First-principles data

Crystal, Space group, System, Functional, Result, experiment
Zn3SeS2, Cc, "interstitial Se (Se_i), in the growth regime where the defect forms most readily", r2SCAN with HSE06 band edges, energy of defect formation with the Fermi level at the gap centre 2.90 eV, -
WMn2Zn, P4/mmm, -, PET-OMat-S (machine-learned potential), elastic stiffness c44 92.60 GPa; Poisson's ratio (Voigt–Reuss–Hill average) 0.221; isotropic aggregate V_P 4.405 km/s; polycrystalline transverse sound velocity 2.636 km/s; Debye characteristic temperature from elastic data 367.3 K, -
SnLa2Se5, Pbam, -, HSE, calculated E_gap with SO coupling 0.00 eV, SnLa2Se5 (phase not stated): optical gap = 1.65 eV
CaAg2O4, I41/a, "N on O's site, in equilibrium with the phases into which the crystal would decompose", r2SCAN with HSE06 band edges, energy of defect formation with the Fermi level at the gap centre 4.31 eV, -
AuPtCa6, Amm2, -, r²SCAN, R at λ = 450 nm 56 %; R at λ = 550 nm 67 %; R at λ = 633 nm 68 %; R at λ = 650 nm 68 %, -
Be4Cu3Co, P4/mmm, -, r²SCAN, imaginary dielectric function ε_2 (interband only) at 3 eV 6.2; imaginary dielectric function ε_2 (interband only) at 5 eV 7.9, -
PdTl3Na3O8, R-3m, -, r²SCAN, energy above hull (E_hull) 0.0 meV atom⁻¹; atomization energy per atom 3.52 eV atom⁻¹; density 7.36 g/cm^3; SOC-corrected formation energy -1.081 eV atom⁻¹, -
InHf4GeN2, P-6m2, -, GGA-PBEsol, ΔH_f -1.18 eV atom⁻¹, -